{"compound": "K3LaCe2Se6", "space_group": "C2/m", "method": "r2SCAN+rVV10", "average net Bader charge per K atom [e]": 0.80, "average net Bader charge per La atom [e]": 1.85, "average net Bader charge per Ce atom [e]": 1.82, "average net Bader charge per Se atom [e]": -1.32}
{"compound": "KGaBr3", "space_group": "P21/m", "method": "r2SCAN+rVV10", "average net Bader charge per K atom [e]": 0.85, "average net Bader charge per Ga atom [e]": 0.99, "average net Bader charge per Br atom [e]": -0.61}
{"compound": "Hf6Rh5Pd", "space_group": "Immm", "method": "DFT-r2SCAN", "average net Bader charge per Hf atom [e]": 1.62, "average net Bader charge per Rh atom [e]": -1.64, "average net Bader charge per Pd atom [e]": -1.51}
{"compound": "Ag2SiTeS4", "space_group": "P1", "method": "r2SCAN+rVV10", "average net Bader charge per Ag atom [e]": 0.44, "average net Bader charge per Si atom [e]": 2.64, "average net Bader charge per Te atom [e]": 0.66, "average net Bader charge per S atom [e]": -1.04}
{"compound": "Nb2RhAu", "space_group": "No. 123", "method": "DFT-r2SCAN", "average net Bader charge per Nb atom [e]": 0.99, "average net Bader charge per Rh atom [e]": -0.80, "average net Bader charge per Au atom [e]": -1.18}
{"compound": "K2CaSi4O10", "space_group": "No. 2", "method": "DFT-r2SCAN", "average net Bader charge per K atom [e]": 0.88, "average net Bader charge per Ca atom [e]": 1.63, "average net Bader charge per Si atom [e]": 3.33, "average net Bader charge per O atom [e]": -1.67}
{"compound": "Ba2CoRuO6", "space_group": "No. 139", "method": "r2SCAN+U", "average net Bader charge per Ba atom [e]": 1.60, "average net Bader charge per Co atom [e]": 1.55, "average net Bader charge per Ru atom [e]": 2.14, "average net Bader charge per O atom [e]": -1.15}
{"compound": "DyV6Sn6", "space_group": "No. 191", "method": "DFT-r2SCAN", "average net Bader charge per Dy atom [e]": 1.42, "average net Bader charge per V atom [e]": 0.52, "average net Bader charge per Sn atom [e]": -0.76}